Calculations on B2 OsTi (Pm-3m, no. 221) with r²SCAN yield a unit-cell volume of 29.24 Å³, a number of formula units Z of 1 and a volume per atom of 14.62 Å³. With PET-OMat-S (machine-learned potential), we obtain for CsLiSe (P42/mmc) a unit-cell volume of 236.9 Å³, a number of atoms in the cell of 6 and a volume per atom of 39.49 Å³. Calculations on AcPtGe (P63/mmc) with r²SCAN yield a unit-cell volume (Z = 2) of 148.5 Å³. Calculations on Nb₂RuTi₂ (R-3m, no. 166) with LDA yield a unit-cell volume (hexagonal axes, 15 atoms) of 232.1 Å³. With HSE06, we obtain for Mg6TiNb2Pb3 (C2/m) a unit-cell volume of 486.3 Å³, a number of atoms in the cell of 24 and a volume per atom of 20.26 Å³. With r2SCAN+rVV10, we obtain for Cs3SmEr2S6 (C2/m) a unit-cell volume (Z = 2) of 686.4 Å³. With GGA-PBEsol, we obtain for AuBi (P4/mmm, no. 123) a unit-cell volume (Z = 1) of 45.86 Å³. Calculations on Fe₁₀TbV₂ (Immm, no. 71) with r²SCAN yield a unit-cell volume of 349.2 Å³ and a number of atoms in the cell of 26. Calculations on Mg2SiGeO6 (P1) with GGA-PBEsol (remark: doubtful: it relaxed to a cell whose proportions differ from the given one's by over 8%) yield a unit-cell volume of 107.4 Å³, a number of atoms in the cell of 10 and a volume per atom of 10.74 Å³. Calculations on B₂Pd₂Pt (C2, no. 5) with MS-B86bl yield a unit-cell volume (20 atoms) of 240.4 Å³ and a volume per atom of 12.02 Å³. Calculations on O₈Ti₃Zn₂ (R-3m, no. 166) with SevenNet-0 (machine-learned potential) yield a unit-cell volume (hexagonal axes) of 450.8 Å³, a number of formula units Z of 3 and a volume per atom of 11.56 Å³. Calculations on In₂LiPd (Fm-3m, no. 225) with PET-OMat-S (machine-learned potential) yield a unit-cell volume of 290.4 Å³, a number of atoms in the cell of 16 and a volume per atom of 18.15 Å³. With vdW-DF2, we obtain for AlN (F-43m) a unit-cell volume of 87.52 Å³ and a number of atoms in the cell of 8. With MS1, we obtain for Cd₄HgSeTe₄ (Imm2, no. 44) a unit-cell volume (20 atoms) of 676.7 Å³. With HSE06, we obtain for Ag₄BaY (C2/m, no. 12) a unit-cell volume of 317.0 Å³ and a number of atoms in the cell of 12. Calculations on NbO₄W (P2₁/c, no. 14) with PET-OMAD-S (machine-learned potential) yield a unit-cell volume of 123.8 Å³, a number of atoms in the cell of 12 and a volume per atom of 10.32 Å³.